[optB88-vdW] ScAgTi2O6 [I-42m]: cell volume V = 219.7 Å³, number of atoms in the cell = 20, volume per atom = 10.98 Å³